B3PW91 run on MgCd2PbSSe3 (space group Pm, no. 6) finished: volume of the unit cell = 235.1 Å³, number of formula units Z = 1
MACE-MPA-0 (machine-learned potential) run on FeCo9 (space group P-6m2, no. 187) finished: volume of the unit cell = 110.4 Å³, number of formula units Z = 1
DFT-r2SCAN run on MgIn (space group R-3m, no. 166) finished: volume of the unit cell (hexagonal axes, Z = 3) = 139.9 Å³
DFT-r2SCAN run on Ti2TaSi4Ge2 (space group C2, no. 5) finished: volume of the unit cell = 264.2 Å³, number of formula units Z = 2, volume per atom = 14.68 Å³
r2SCAN+rVV10 run on FrZnCmSe3 (space group Cmcm) finished: volume of the unit cell (24 atoms) = 750.5 Å³
PET-OMat-S (machine-learned potential) run on rhombohedral LaFeO3 (space group R-3c) finished: volume of the unit cell (hexagonal axes) = 375.2 Å³, number of formula units Z = 6
DFT-PBE run on SnCoH3 (space group Cmcm, no. 63) finished: volume of the unit cell (Z = 4) = 221.7 Å³
DFT-r2SCAN run on Ti4RuPd (space group P4/mmm) finished: volume of the unit cell = 93.19 Å³, number of formula units Z = 1